| Compound | Symmetry | Theory | Result |
|---|---|---|---|
| SrNi2In9 | P6/mmm | r²SCAN | volume of the conventional unit cell 283.9 Å³; number of atoms in the cell 12 |
| 2-manganese tetraphosphide | - | LAK | conventional cell volume 149.5 Å³; number of formula units Z 2; volume per atom 14.95 Å³ |